## ordered GeSe<sub>0.75</sub>S<sub>0.25</sub> (space group R3m, #160)
rev-vdW-DF2 results
cell volume V (hexagonal axes): 543.1 Å³
number of atoms in the cell: 24

## BiAuSrBa (space group F-43m, #216)
r²SCAN results
cell volume V: 545.6 Å³
number of atoms in the cell: 16